DFT results

Calculations on La2ZnAs4 (space group I-4m2) with DFT-r2SCAN yield an interband ε2 (0.5 eV) of 21, an interband ε2 (0.75 eV) of 23, an interband ε2 (1 eV) of 13, an interband ε2 (1.25 eV) of 8.0, an interband ε2 (1.5 eV) of 6.4 and an interband ε2 (2 eV) of 7.3.